First-principles data

Task: estimate the MACE-MPA-0 (machine-learned potential) result for NbIrZn (space group Cmcm).
Answer: cell volume V (12 atoms) 193.1 Å³

Task: estimate the CHGNet 0.3.0 (machine-learned potential) result for Mg2Cd3Se5 (space group I-4m2).
Answer: unit cell volume 580.0 Å³ and number of atoms in the cell 20

Q: What does DFT-r2SCAN give for V₃WC₄ (space group P4/mmm)?
A: The volume of the conventional unit cell is 74.79 Å³ and the number of formula units Z is 1.

Task: estimate the r²SCAN+rVV10 result for TlPbF₃ (space group Pna2₁).
Answer: volume of the conventional unit cell 383.0 Å³ and number of atoms in the cell 20